Simulation summary

At the r2SCAN+U+rVV10 level, CrRb₂Br₂Cl₂ (Cmce) shows a magnetic ordering (Curie) temperature of 142 K, a mean-field transition temperature T_MF of 334 K, a paramagnetic Curie–Weiss temperature of 334 K and a total magnon bandwidth W_mag of 86 meV.
At the r2SCAN+U level, V₂MnAg₂SrO₈ (C2/c) shows a magnetic ordering (Curie) temperature of 3.7 K, a mean-field transition temperature T_MF of 6.1 K, a paramagnetic Curie–Weiss temperature of 6.1 K, a total magnon bandwidth W_mag of 1.1 meV, a spin-wave exchange stiffness D of 2.2 meV Å² and an exchange stiffness constant of 0.02 pJ/m.
According to DFT (r2SCAN), calcium ferrite-type Rh₂NaO₄ has a magnetic ordering (Curie) temperature of 72 K, a mean-field transition temperature T_MF of 147 K, a paramagnetic Curie–Weiss temperature of 147 K and a total magnon bandwidth W_mag of 189 meV.
At the DFT (r2SCAN) level, Co₄NbTa (F4̄3m) shows a magnetic ordering (Curie) temperature of 710 K, a mean-field transition temperature T_MF of 925 K, a paramagnetic Curie–Weiss temperature of 925 K and a total magnon bandwidth W_mag of 431 meV.
At the r2SCAN+U level, monoclinic Li₃V₂P₃O₁₂ shows a magnetic ordering (Curie) temperature of 7.5 K, a mean-field transition temperature T_MF of 11 K, a paramagnetic Curie–Weiss temperature of 11 K, a total magnon bandwidth W_mag of 5.2 meV, a spin-wave exchange stiffness D of 11 meV Å² and an exchange stiffness constant of 0.08 pJ/m.
At the DFT (r2SCAN) level, Ti₁₀GeBi₆ (P3̄1m) shows a magnetic ordering (Curie) temperature of 31 K, a mean-field transition temperature T_MF of 54 K, a paramagnetic Curie–Weiss temperature of -16 K and a total magnon bandwidth W_mag of 259 meV.
According to DFT (r2SCAN), LiLa2TcO6 (P21/c) has a magnetic ordering (Curie) temperature of 33 K, a mean-field transition temperature T_MF of 46 K, a paramagnetic Curie–Weiss temperature of 46 K, a total magnon bandwidth W_mag of 29 meV, a spin-wave exchange stiffness D of 47 meV Å² and an exchange stiffness constant of 0.31 pJ/m.
At the DFT (r2SCAN) level, PdCo₂Y₆ (Immm) shows a magnetic ordering (Curie) temperature of 215 K and a mean-field transition temperature T_MF of 527 K.
At the DFT (r2SCAN) level, RhRu₄V₅ (P4/mmm) shows a magnetic ordering (Curie) temperature of 545 K, a mean-field transition temperature T_MF of 641 K, a paramagnetic Curie–Weiss temperature of 640 K and a total magnon bandwidth W_mag of 671 meV.
According to r2SCAN+U, Ca(VO)₂(PO₄)₂·4H₂O (P1) has a magnetic ordering (Curie) temperature of 1.1 K, a mean-field transition temperature T_MF of 3.4 K, a paramagnetic Curie–Weiss temperature of 3.4 K, a total magnon bandwidth W_mag of 5.9 meV, a spin-wave exchange stiffness D of 1.7 meV Å² and an exchange stiffness constant of 0.01 pJ/m.
According to r2SCAN+U, Co₂RaF₆ (P3̄1m) has a magnetic ordering (Curie) temperature of 2.6 K, a mean-field transition temperature T_MF of 7.6 K, a paramagnetic Curie–Weiss temperature of 7.6 K and a total magnon bandwidth W_mag of 2.7 meV.
At the DFT (r2SCAN) level, IrCo₃Hf₂ (R3̄m) shows a magnetic ordering (Curie) temperature of 808 K, a mean-field transition temperature T_MF of 1230 K, a paramagnetic Curie–Weiss temperature of 1230 K and a total magnon bandwidth W_mag of 725 meV.
According to r2SCAN+U, V₂O₃F₂ (P1̄) has a magnetic ordering (Curie) temperature of 121 K, a mean-field transition temperature T_MF of 220 K, a paramagnetic Curie–Weiss temperature of 217 K, a total magnon bandwidth W_mag of 212 meV, a spin-wave exchange stiffness D of 126 meV Å² and an exchange stiffness constant of 1.3 pJ/m.
At the DFT (r2SCAN) level, AgNiY₃ (C2/m) shows a magnetic ordering (Curie) temperature of 25 K, a mean-field transition temperature T_MF of 41 K, a paramagnetic Curie–Weiss temperature of 41 K and a total magnon bandwidth W_mag of 164 meV.
At the DFT (r2SCAN) level, Zn₂PdCo (P4/mmm) shows a magnetic ordering (Curie) temperature of 398 K, a mean-field transition temperature T_MF of 509 K, a paramagnetic Curie–Weiss temperature of 509 K and a total magnon bandwidth W_mag of 267 meV.
According to DFT (r2SCAN), AlY (Cmcm) has a magnetic ordering (Curie) temperature of 74 K, a mean-field transition temperature T_MF of 83 K, a paramagnetic Curie–Weiss temperature of 83 K and a total magnon bandwidth W_mag of 189 meV.
At the r2SCAN+U level, TaVF6 (R-3m) shows a magnetic ordering (Curie) temperature of 47 K, a mean-field transition temperature T_MF of 71 K, a paramagnetic Curie–Weiss temperature of -71 K, a total magnon bandwidth W_mag of 43 meV, a spin-wave exchange stiffness D of 79 meV Å² and an exchange stiffness constant of 0.48 pJ/m.
At the DFT (r2SCAN) level, RhHgAg₂F₈ (P2/m) shows a magnetic ordering (Curie) temperature of 64 K, a mean-field transition temperature T_MF of 89 K, a paramagnetic Curie–Weiss temperature of 89 K and a total magnon bandwidth W_mag of 74 meV.
At the r2SCAN+U+rVV10 level, VLiCsCl₆ (P312) shows a magnetic ordering (Curie) temperature of 2.0 K, a mean-field transition temperature T_MF of 4.1 K, a paramagnetic Curie–Weiss temperature of 4.1 K and a total magnon bandwidth W_mag of 3.2 meV.
At the DFT (r2SCAN) level, AlMnO₄ (I4₁md) shows a magnetic ordering (Curie) temperature of 348 K, a mean-field transition temperature T_MF of 430 K, a paramagnetic Curie–Weiss temperature of 430 K and a total magnon bandwidth W_mag of 164 meV.
According to DFT (r2SCAN), Zr₂KF₈ (C2/m) has a magnetic ordering (Curie) temperature of 80 K, a mean-field transition temperature T_MF of 148 K, a paramagnetic Curie–Weiss temperature of 148 K and a total magnon bandwidth W_mag of 346 meV.
At the DFT (r2SCAN) level, AlCrHf₂ (P4/mmm) shows a magnetic ordering (Curie) temperature of 285 K, a mean-field transition temperature T_MF of 406 K, a paramagnetic Curie–Weiss temperature of 406 K and a total magnon bandwidth W_mag of 442 meV.
According to DFT (r2SCAN), ZnIr₂Ni (C2/m) has a magnetic ordering (Curie) temperature of 242 K, a mean-field transition temperature T_MF of 312 K, a paramagnetic Curie–Weiss temperature of 306 K and a total magnon bandwidth W_mag of 490 meV.
According to DFT (r2SCAN), Rh₂Sr₂O₇ (Fd3̄m) has a magnetic ordering (Curie) temperature of 235 K, a mean-field transition temperature T_MF of 381 K, a paramagnetic Curie–Weiss temperature of 381 K and a total magnon bandwidth W_mag of 142 meV.
According to DFT (r2SCAN), CoCrV₄ (P4/mmm) has a magnetic ordering (Curie) temperature of 392 K, a mean-field transition temperature T_MF of 678 K, a paramagnetic Curie–Weiss temperature of -512 K and a total magnon bandwidth W_mag of 790 meV.
According to r2SCAN+U, CoNiFrF₆ (Imma) has a magnetic ordering (Curie) temperature of 91 K, a mean-field transition temperature T_MF of 183 K, a paramagnetic Curie–Weiss temperature of -286 K, a total magnon bandwidth W_mag of 61 meV, a spin-wave exchange stiffness D of 151 meV Å² and an exchange stiffness constant of 0.87 pJ/m.
According to DFT (r2SCAN), Hf2V3Cr (R-3m) has a magnetic ordering (Curie) temperature of 579 K, a mean-field transition temperature T_MF of 999 K, a paramagnetic Curie–Weiss temperature of -1330 K and a total magnon bandwidth W_mag of 510 meV.
According to DFT (r2SCAN), Ba3CaSn2O9 (P-3m1) has a magnetic ordering (Curie) temperature of 210 K, a mean-field transition temperature T_MF of 326 K, a paramagnetic Curie–Weiss temperature of 326 K and a total magnon bandwidth W_mag of 836 meV.
According to DFT (r2SCAN), CrPSe (P2₁3) has a magnetic ordering (Curie) temperature of 565 K, a mean-field transition temperature T_MF of 725 K, a paramagnetic Curie–Weiss temperature of 725 K, a total magnon bandwidth W_mag of 176 meV, a spin-wave exchange stiffness D of 375 meV Å² and an exchange stiffness constant of 8.4 pJ/m.
At the DFT (r2SCAN) level, RhCu₃O₆ (R3) shows a magnetic ordering (Curie) temperature of 324 K, a mean-field transition temperature T_MF of 424 K, a paramagnetic Curie–Weiss temperature of -104 K and a total magnon bandwidth W_mag of 222 meV.
According to DFT (r2SCAN), Ba3YIr2O9 (P-3m1) has a magnetic ordering (Curie) temperature of 329 K, a mean-field transition temperature T_MF of 701 K, a paramagnetic Curie–Weiss temperature of 701 K and a total magnon bandwidth W_mag of 616 meV.
At the r2SCAN+U level, InNiLa₂O₆ (P2₁/c) shows a magnetic ordering (Curie) temperature of 41 K, a mean-field transition temperature T_MF of 51 K, a paramagnetic Curie–Weiss temperature of 51 K, a total magnon bandwidth W_mag of 42 meV, a spin-wave exchange stiffness D of 146 meV Å² and an exchange stiffness constant of 0.46 pJ/m.